DFT results

NaB2F7 (space group P21); PBE; unit-cell volume (20 atoms): 330.8 Å³; volume per atom: 16.54 Å³
Pb3Mg3SSe5 (space group P3m1); HSE06; unit-cell volume (Z = 1): 291.2 Å³; volume per atom: 24.27 Å³
Na2Zn6O7 (space group P-6); r2SCAN; unit-cell volume (15 atoms): 193.7 Å³
beta-ZrSi (space group Cmcm, orthorhombic); r2SCAN; unit-cell volume: 140.9 Å³; number of formula units Z: 4; volume per atom: 17.62 Å³
MgNiF4 (space group Cmmm); PBE; unit-cell volume: 137.0 Å³; number of formula units Z: 2
Mg<sub>2</sub>Sr<sub>2</sub>Li<sub>5</sub>O<sub>2</sub>F<sub>9</sub> (space group Cmcm, orthorhombic); r2SCAN; unit-cell volume (160 atoms): 1731 Å³; volume per atom: 10.82 Å³
SbNbO4 (space group Pna21); MACE-MPA-0 (machine-learned potential); unit-cell volume: 349.1 Å³; number of formula units Z: 4; volume per atom: 14.55 Å³
ScZrPt (space group Pnma); r2SCAN; unit-cell volume: 244.8 Å³; number of formula units Z: 4
Au<sub>2</sub>RhMg<sub>3</sub>Y<sub>3</sub> (space group P-62m, hexagonal); r2SCAN; unit-cell volume: 198.8 Å³; number of formula units Z: 1; volume per atom: 22.09 Å³
PtGeSeTe (space group P4/mmm, tetragonal); PBEsol; unit-cell volume: 82.98 Å³; number of atoms in the cell: 4
Ni<sub>3</sub>O<sub>4</sub> (space group Cmmm, orthorhombic); r2SCAN; unit-cell volume (14 atoms): 136.6 Å³; volume per atom: 9.760 Å³
ilmenite-type MgGeO<sub>3</sub>; HSE06; unit-cell volume (hexagonal axes): 290.4 Å³; number of atoms in the cell: 30; volume per atom: 9.680 Å³
GaAg<sub>2</sub>Y<sub>3</sub> (space group C2/m, monoclinic); HISS; unit-cell volume (12 atoms): 286.7 Å³
Zn<sub>3</sub>PbO<sub>4</sub> (space group P-4m2, tetragonal); BLYP; unit-cell volume (8 atoms): 118.8 Å³
IrCo<sub>2</sub>Mn (space group P4mm, tetragonal); r2SCAN; unit-cell volume: 198.7 Å³; number of atoms in the cell: 16
Co<sub>3</sub>Si (space group P6<sub>3</sub>/mmc, hexagonal); PET-MAD-S 1.6 (machine-learned potential); unit-cell volume (8 atoms): 80.94 Å³